Ba₂CaWO₆ [C2/m, No. 12] by DFT (r2SCAN) → highest mode slope 6.4 cm-1/GPa, highest mode Gruneisen parameter 0.95, least Gruneisen parameter of modes from 50 cm-1 0.17, bulk modulus 124 GPa
stannite Cu2CdGeSe4 [I-42m] by DFT (r2SCAN) → highest mode slope 5.9 cm-1/GPa, highest mode Gruneisen parameter 1.43, least Gruneisen parameter of modes from 50 cm-1 0.1, bulk modulus 64 GPa
CdSiAsP [I2₁2₁2₁, No. 24] by DFT (r2SCAN) → highest mode slope 9.3 cm-1/GPa, highest mode Gruneisen parameter 1.52, least Gruneisen parameter of modes from 50 cm-1 -1.6, bulk modulus 75 GPa
Li₄Ca₃Si₂N₆ [C2/m, No. 12] by DFT (r2SCAN) → highest mode slope 6.9 cm-1/GPa, highest mode Gruneisen parameter 0.82, least Gruneisen parameter of modes from 50 cm-1 0.5, bulk modulus 106 GPa
KNaTeO₃·3H₂O [P31c, No. 159] by DFT (r2SCAN) → highest mode slope 3.1 cm-1/GPa, highest mode Gruneisen parameter 0.03, least Gruneisen parameter of modes from 50 cm-1 -0.21, bulk modulus 29 GPa
α-Rh₂As by DFT (r2SCAN) → highest mode slope 2.6 cm-1/GPa, highest mode Gruneisen parameter 2.28, least Gruneisen parameter of modes from 50 cm-1 2.15, bulk modulus 210 GPa
Ag₂MgF₈ [P2₁/c, No. 14] by DFT (r2SCAN) → highest mode slope 4.3 cm-1/GPa, highest mode Gruneisen parameter 0.21, least Gruneisen parameter of modes from 50 cm-1 -0.4, bulk modulus 31 GPa
Ag₆TaF₁₂ [R-3, No. 148] by DFT (r2SCAN) → highest mode slope 2.5 cm-1/GPa, highest mode Gruneisen parameter 0.16, least Gruneisen parameter of modes from 50 cm-1 -1.6, bulk modulus 45 GPa
Ag2In2TeS3 [C2] by r2SCAN+rVV10 → highest mode slope 7.3 cm-1/GPa, highest mode Gruneisen parameter 1.28, least Gruneisen parameter of modes from 50 cm-1 -0.7, bulk modulus 55 GPa
ordered Ba₀.₈Sr₀.₂O [I4/m, No. 87] by DFT (r2SCAN) → highest mode slope 4.8 cm-1/GPa, highest mode Gruneisen parameter 1.22, least Gruneisen parameter of modes from 50 cm-1 0.5, bulk modulus 78 GPa
BaSe₂ [C2/c, No. 15] by r2SCAN+rVV10 → highest mode slope -1.8 cm-1/GPa, highest mode Gruneisen parameter -0.26, least Gruneisen parameter of modes from 50 cm-1 -0.26, bulk modulus 34 GPa